Simulation summary

Cs2RbCaCl5 (space group Pmc21) was studied in r2SCAN+rVV10, where its D_calc equals 2.90 g/cm^3, its energy relative to competing phases equals 34 meV atom⁻¹ and its cohesive energy (E_coh) equals 3.73 eV atom⁻¹.
Ti2In12N (space group P-3m1) was studied in r2SCAN+rVV10, where its D_calc equals 7.39 g/cm^3, its cohesive energy (E_coh) equals 3.39 eV atom⁻¹ and its density of states at the Fermi level equals 0.494 per eV per atom.
Within r2SCAN+rVV10, PtGa2Se4 (space group P2/m) is found to have a D_calc of 6.55 g/cm^3, a cohesive energy (E_coh) of 3.66 eV atom⁻¹ and a density of states at the Fermi level of 0.139 per eV per atom.
Cd(CN)2 (space group P-3m1) was studied in r²SCAN, where its D_calc equals 3.04 g/cm^3, its energy relative to competing phases equals 689 meV atom⁻¹ and its cohesive energy (E_coh) equals 4.50 eV atom⁻¹. In the lab, Cd(CN)2 (cubic, Pn-3m) shows a density of 2.23 g/cm³ (298 K).
ordered Mg0.5Cd0.5O (space group Pna21) was studied in r²SCAN, where its D_calc equals 5.06 g/cm^3, its energy relative to competing phases equals 92 meV atom⁻¹ and its cohesive energy (E_coh) equals 4.14 eV atom⁻¹.
Within r²SCAN, Cr3MoSe6 (space group R-3) is found to have a D_calc of 5.86 g/cm^3, an energy relative to competing phases of 78 meV atom⁻¹ and a cohesive energy (E_coh) of 3.85 eV atom⁻¹.
Within r²SCAN, TlBa2O3Br (space group P4/nmm) is found to have a D_calc of 6.80 g/cm^3, an energy relative to competing phases of -9 meV atom⁻¹ and a cohesive energy (E_coh) of 4.41 eV atom⁻¹.
ZnAs2 (space group I4122) was studied in r2SCAN+rVV10, where its D_calc equals 5.65 g/cm^3, its energy relative to competing phases equals 66 meV atom⁻¹ and its cohesive energy (E_coh) equals 2.74 eV atom⁻¹. When ZnAs2 (orthorhombic) is measured, the density is 5.08 g/cm³.
DyAl(BO3)2 (space group C2) was studied in r2SCAN+rVV10, where its D_calc equals 4.98 g/cm^3 and its energy relative to competing phases equals 132 meV atom⁻¹.
Mg2NiRu3Sn2 (space group R3m) was studied in r²SCAN, where its D_calc equals 8.84 g/cm^3, its cohesive energy (E_coh) equals 4.37 eV atom⁻¹ and its density of states at the Fermi level equals 0.355 per eV per atom.
CaGd2N2 (space group P4/nmm) was studied in r²SCAN, where its D_calc equals 6.56 g/cm^3, its energy relative to competing phases equals 59 meV atom⁻¹, its cohesive energy (E_coh) equals 5.30 eV atom⁻¹ and its density of states at the Fermi level equals 0.20 per eV per atom.
WTcIr2 (space group Pmm2) was studied in r²SCAN, where its D_calc equals 19.11 g/cm^3, its cohesive energy (E_coh) equals 7.47 eV atom⁻¹ and its density of states at the Fermi level equals 0.455 per eV per atom.
Within r2SCAN+rVV10, rhombohedral BiI3 (space group R-3) is found to have a D_calc of 5.70 g/cm^3, an energy relative to competing phases of -146 meV atom⁻¹ and a cohesive energy (E_coh) of 2.24 eV atom⁻¹. As measured, it has a density of 5.778 g/cm³ (hexagonal, 288 K) and a cohesive energy of 1.62 eV per atom (heats of formation).
LiAsF6 (space group R-3) was studied in r2SCAN+rVV10, where its D_calc equals 3.70 g/cm^3, its energy relative to competing phases equals -141 meV atom⁻¹ and its cohesive energy (E_coh) equals 3.88 eV atom⁻¹.
Within r²SCAN, AgEuSeF (space group P4/nmm) is found to have a D_calc of 7.53 g/cm^3, a cohesive energy (E_coh) of 4.32 eV atom⁻¹ and a density of states at the Fermi level of 0.24 per eV per atom.
TiOsB (space group Cmcm) was studied in GGA-PBE, where its D_calc equals 11.82 g/cm^3, its energy relative to competing phases equals 191 meV atom⁻¹, its cohesive energy (E_coh) equals 7.22 eV atom⁻¹ and its density of states at the Fermi level equals 0.55 per eV per atom.